hybrid DFT (HSE06) run on CsO₈Ta₃ (Cmcm) finished: net spin moment = 0.00 μB per atom
DFT (r2SCAN) run on Ca₂Cd₅ (Ibam) finished: net spin moment = 0.00 μB per atom
DFT (r2SCAN) run on LiNi₅P (P4/mmm), uniaxially strained by +4.5% along [110] finished: net spin moment = 0.18 μB per atom
HSE06+D3 run on As2Te2S (R-3m) finished: net spin moment = 0.00 μB per atom
DFT (r2SCAN) run on Y4Fe3IrSi4 (P-4m2) finished: net spin moment = 0.04 μB per atom
HSEsol run on Ba4In2Te2S5 (P4/mbm) finished: net spin moment = 0.00 μB per atom
DFT (r2SCAN) run on NaCa2TcO5 (Immm) finished: net spin moment = 0.00 μB per atom
r²SCAN+U run on CCrLi₂O₇P (P2₁) finished: net spin moment = 0.00 μB per atom
r²SCAN+rVV10 run on Ag6GeO4(SeO4) (I41/amd) finished: net spin moment = 0.00 μB per atom
r²SCAN+U run on Li₂O₇P₂V (P-1) finished: net spin moment = 0.00 μB per atom
DFT (r2SCAN) run on Be₂CuN₅P₂ (C222₁) finished: net spin moment = 0.00 μB per atom
DFT (r2SCAN) run on ScNiPtAl (F-43m) finished: net spin moment = 0.00 μB per atom
rVV10 run on F₂LiMn₃S₄ (P-3m1), uniaxially strained by -2% along [11-20] finished: net spin moment = 1.19 μB per atom
r²SCAN+rVV10 run on CoLa₂MgTe (P4/mmm) finished: net spin moment = 0.00 μB per atom
DFT (r2SCAN) run on Hg₄Na₃Tl₂ (Cccm) finished: net spin moment = 0.00 μB per atom
DFT-LDA run on AgNi₂Sb (Fm-3m), using the Ni₂CuSb cell parameters finished: net spin moment = 0.00 μB per atom
DFT (r2SCAN) run on CdIr₂Te₄ (Fd-3m) finished: net spin moment = 0.00 μB per atom
r²SCAN+U run on O₆ScV₂Zr (P1) finished: net spin moment = 0.00 μB per atom
r²SCAN+U run on Cl₉Cu₂K₃Mn (P-3m1) finished: net spin moment = 0.20 μB per atom
r²SCAN+rVV10 run on Sr3CaAs2N (Immm) finished: net spin moment = 0.00 μB per atom
B3LYP run on CdI2-type Cl₂Ti (P-3m1) (remark: it relaxed far from the starting structure; in its own antiferromagnetic order) finished: net spin moment = 0.00 μB per atom
r²SCAN+U run on Sr6MnIn(BO3)6 (P-1) finished: net spin moment = 0.12 μB per atom
DFT (r2SCAN) run on Au₂CuZn₃ (P4/mmm) finished: net spin moment = 0.00 μB per atom
r²SCAN+rVV10 run on LiYSnTe3 (Imm2) finished: net spin moment = 0.00 μB per atom